CuCo2La2 (No. 71); r2SCAN (remark: metallic, and in good metals electrons carry most of the heat); bulk over shear modulus 3.52; longitudinal sound speed 3.57 km/s; transverse sound speed 1.62 km/s; mean sound speed 1.83 km/s; Debye temperature 201 K; minimum lattice thermal conductivity 0.51 W/(m K)
Rb3SO4F (No. 140); r2SCAN; distance to the next valence band 0.00 eV
DySm5N6 (No. 12); r2SCAN; electron density of states mass 0.45 m_e; effective density of conduction states at 300 K 7.6e+18 per cm³; distance to the next conduction band 1.38 eV; hole mass 0.45 m_e; hole density of states mass 1.2 m_e; effective density of valence states at 300 K 3.1e+19 per cm³
VMgCuO4 (No. 63); r2SCAN with spin–orbit coupling (remark: The undoped crystal's own electrons and holes change the coefficient by 10 μV/K or more up to 10¹⁸ per cm³ at 900 K, and the second set's often at heavier doping and lower temperature too. Those values hang on the gap, and on giving electrons and holes the same relaxation time. r2SCAN usually makes a gap too narrow. HSE06 gives these bands a gap of 2.62 eV); undoped conductivity over relaxation time (600 K) 4.4e-05 ×10¹⁸ per Ω m s; undoped conductivity over relaxation time (900 K) 0.0052 ×10¹⁸ per Ω m s